Calculated properties

Zr3Co4Si4 [Immm] by PBEsol => phonon-limited resistivity at 300 K 40.6 μΩ cm
ZnMoPt6 [P4/mmm] by PBEsol => phonon-limited resistivity at 300 K 27.1 μΩ cm
Y₂ZrN₃ [P3̄m1, #164] by PBEsol => phonon-limited resistivity at 300 K 18.0 μΩ cm
Ti₂MoAl₃ [Cmmm, #65] by PBEsol => phonon-limited resistivity at 300 K 21.1 μΩ cm